Ti3W in Immm was studied in HSEsol+SOC, where its volume of the conventional unit cell equals 130.4 Å³, its number of atoms in the cell equals 8 and its volume per atom equals 16.30 Å³.
Ni6ZnSn in P-6m2 was studied in GGA-PBEsol, where its volume of the unit cell equals 93.86 Å³, its number of atoms in the cell equals 8 and its volume per atom equals 11.73 Å³.